Task: estimate the r2SCAN result for Y3Cu3Ga (C2/m).
Answer: interband ε2 (3 eV) 6.7 and interband ε2 (5 eV) 6.8

Q: What does r2SCAN give for Ru2RhPt (P4mm)?
A: The interband ε2 (0.5 eV) is 185, the interband ε2 (0.75 eV) is 108, the interband ε2 (1 eV) is 84, the interband ε2 (1.25 eV) is 71, the interband ε2 (1.5 eV) is 53 and the interband ε2 (2 eV) is 36.

Task: estimate the r2SCAN result for YAgIn6 (Cmmm).
Answer: interband ε2 (0.5 eV) 129, interband ε2 (0.75 eV) 99, interband ε2 (1 eV) 66, interband ε2 (1.25 eV) 48, interband ε2 (1.5 eV) 45 and interband ε2 (2 eV) 23

Task: estimate the r2SCAN result for Sc3AsTe2 (C2/c).
Answer: interband ε2 (3 eV) 8.1 and interband ε2 (5 eV) 9.5

Q: What does r2SCAN give for SrLa2Mg9 (R-3m)?
A: The interband ε2 (0.5 eV) is 114, the interband ε2 (0.75 eV) is 58, the interband ε2 (1 eV) is 33, the interband ε2 (1.25 eV) is 23, the interband ε2 (1.5 eV) is 23 and the interband ε2 (2 eV) is 14.

Task: estimate the r2SCAN result for Ni2CoGe (P4/mmm).
Answer: interband ε2 (3 eV) 12 and interband ε2 (5 eV) 9.1

Task: estimate the r2SCAN result for Nb4Pd4Pt3 (C2/m).
Answer: interband ε2 (3 eV) 22 and interband ε2 (5 eV) 11

Task: estimate the r2SCAN result for La8Ir3PdAu4 (R-3m).
Answer: interband ε2 (3 eV) 13 and interband ε2 (5 eV) 7.2

Q: What does r2SCAN give for TaMoRh6 (P4/mmm)?
A: The interband ε2 (3 eV) is 31 and the interband ε2 (5 eV) is 9.0.

Q: What does r2SCAN give for Hf3Rh2Au3 (P-62m)?
A: The interband ε2 (3 eV) is 16 and the interband ε2 (5 eV) is 9.4.

Q: What does r2SCAN give for YPdAuIn (F-43m)?
A: The interband ε2 (0.5 eV) is 82, the interband ε2 (0.75 eV) is 52, the interband ε2 (1 eV) is 35, the interband ε2 (1.25 eV) is 20, the interband ε2 (1.5 eV) is 13 and the interband ε2 (2 eV) is 7.1.

Task: estimate the r2SCAN result for Ca2Rh12Si7 (P-3).
Answer: interband ε2 (0.5 eV) 75, interband ε2 (0.75 eV) 44, interband ε2 (1 eV) 42, interband ε2 (1.25 eV) 34, interband ε2 (1.5 eV) 29 and interband ε2 (2 eV) 20